First-principles data

CuIn₃Mg₁₂ [P4/mmm, no. 123] | r2SCAN | conventional cell volume 340.0 Å³ | number of formula units Z 1
TaP [I41md] | r2SCAN | conventional cell volume 126.1 Å³ | number of formula units Z 4